Computed values

At the r2SCAN+rVV10 level, tetragonal lanthanum oxyfluoride (101) on top of indium monoselenide monolayer (remark: an idealized interface; this method failed its lab check) shows a reciprocal of the frozen-ion interface capacitance per unit area of 6.0 m²/F and an additional equivalent oxide thickness (EOT) with clamped ions of 2.1 Å. According to r2SCAN+rVV10, rhombohedral alumina (01-12) on top of cubic tantalum nitride (100) (remark: an idealized interface; this method failed its lab check) has a reciprocal of the frozen-ion interface capacitance per unit area of 0.0 m²/F and an additional equivalent oxide thickness (EOT) with clamped ions of 0.0 Å. According to r2SCAN+rVV10, cubic lanthanum aluminate (110) (distorted by relaxation) on top of fcc copper (111) (remark: an idealized interface; this method failed its lab check) has a reciprocal of the frozen-ion interface capacitance per unit area of 0.0 m²/F and an additional equivalent oxide thickness (EOT) with clamped ions of 0.0 Å. According to r2SCAN+rVV10, fluorite calcium fluoride (111) on top of fcc nickel (111) (remark: an idealized interface; this method failed its lab check) has a reciprocal of the frozen-ion interface capacitance per unit area of 0.3 m²/F and an additional equivalent oxide thickness (EOT) with clamped ions of 0.1 Å.